Computed values

compound & functional & remark & relaxed-ion A/C of the interface [m²/F] & relaxed-ion EOT penalty [Å] \\
\hline
P3221 SiO2(10-10) on P63/mmc Ru(0001) & r2SCAN+rVV10 & an idealized interface; this method failed its lab check & -1.6 & -0.5 \\
P63/mmc BN(0001) on Fm-3m TaN(100), which rearranged & r2SCAN+rVV10 & an idealized interface; this method failed its lab check & -6.9 & -2.4 \\